bct Sn in I4/mmm by r2SCAN meta-GGA => unit cell volume (2 atoms) 53.90 Å³
K2RbErI6 in R3 by r2SCAN meta-GGA => unit cell volume (hexagonal axes) 1475 Å³, number of atoms in the cell 30
CdCu2Sb2Sr in P-3m1 by PET-MAD-S 1.6 (machine-learned potential) => unit cell volume 136.0 Å³, number of atoms in the cell 6, volume per atom 22.67 Å³
CN2Ti3 in P-3m1 by PET-OMat-S (machine-learned potential) => unit cell volume 58.88 Å³, number of formula units Z 1, volume per atom 9.813 Å³